Simulation summary

single-layer WSe₂ in contact with Ni(100) | r²SCAN+rVV10 | rigid work of separation: 1.23 J/m² | interlayer distance: 2.23 Å | contact work function: 5.08 eV | vacuum level with the sheet relative to that without it: -0.787 eV
single-layer MoSi₂N₄ in contact with TiTe₂ | r²SCAN+rVV10 | rigid work of separation: 0.278 J/m² | interlayer distance: 3.54 Å | contact work function: 5.02 eV | vacuum level with the sheet relative to that without it: -0.162 eV
single-layer GeSe in contact with Cu(100) | r²SCAN+rVV10 (remark: the sheet didn't stay whole) | rigid work of separation: 1.33 J/m² | interlayer distance: 2.33 Å | contact work function: 4.63 eV | vacuum level with the sheet relative to that without it: -0.258 eV
single-layer PtS₂ in contact with ZrSiSe | r²SCAN+rVV10 | rigid work of separation: 0.281 J/m² | interlayer distance: 3.29 Å | contact work function: 4.89 eV | vacuum level with the sheet relative to that without it: 0.218 eV
single-layer SnO in contact with Zn(0001) | r²SCAN+rVV10 | rigid work of separation: 0.421 J/m² | interlayer distance: 3.161 Å | contact work function: 4.307 eV | vacuum level with the sheet relative to that without it: -0.573 eV
monolayer PtSe2 on Mg(0001) | r²SCAN+rVV10 (remark: the sheet didn't stay whole) | rigid work of separation: 1.376 J/m² | interlayer distance: 2.228 Å | contact work function: 3.742 eV | vacuum level with the sheet relative to that without it: 1.257 eV
monolayer ZrS2 on In(101) | r²SCAN+rVV10 | rigid work of separation: 0.575 J/m² | interlayer distance: 2.878 Å | contact work function: 3.903 eV | vacuum level with the sheet relative to that without it: 1.327 eV
monolayer WSSe (S side down) on TaN(100) | r²SCAN+rVV10 | rigid work of separation: 1.440 J/m² | interlayer distance: 2.657 Å | contact work function: 3.124 eV | vacuum level with the sheet relative to that without it: 0.720 eV
monolayer MoSi2N4 on VN(100) | r²SCAN+rVV10 | rigid work of separation: 0.440 J/m² | interlayer distance: 3.18 Å | contact work function: 3.79 eV | vacuum level with the sheet relative to that without it: -0.173 eV
single-layer SnSe in contact with TaN(110) | r²SCAN+rVV10 (remark: the sheet didn't stay whole) | rigid work of separation: 3.795 J/m²
single-layer Bi₂Te₃ in contact with Pt(111) | r²SCAN+rVV10 | rigid work of separation: 1.62 J/m² | interlayer distance: 2.26 Å | contact work function: 5.72 eV | vacuum level with the sheet relative to that without it: -1.05 eV
single-layer PdSe₂ in contact with Ag(110) | r²SCAN+rVV10 (remark: the sheet didn't stay whole) | rigid work of separation: 1.123 J/m² | interlayer distance: 1.983 Å | contact work function: 4.143 eV